First-principles data

Q: What does r²SCAN+U shifted to the HSE06 gap give for Mn3O4F2 (P-1)?
A: The computed onset energy in excess of the band gap Eg is 0.28 eV, the E_onset (direct absorption, α = 10/μm) is 2.73 eV, the α at 589 nm (direct transitions only) is 0.00 per μm and the ideal solar conversion efficiency of a 0.5 micron thick PV cell without phonon-assisted absorption is 11.4 %.

Q: What does r²SCAN+SOC give for VPt9Ga2 (P4/mmm)?
A: The V orbital moment for magnetization along the c axis is 0.060 μ_B and the μ_orb of V (spins ∥ a) is 0.052 μ_B.

Q: What does MS-PBEl give for NbCu2 (P6/mmm, no. 191)?
A: The E_f is 0.0 eV per atom.

Q: What does r²SCAN+U give for Fe2ScSnO6 (P1, no. 1)?
A: The C11 is 318 GPa, the C12 is 159 GPa, the C13 is 131 GPa, the C22 is 299 GPa, the C23 is 124 GPa and the C33 is 256 GPa.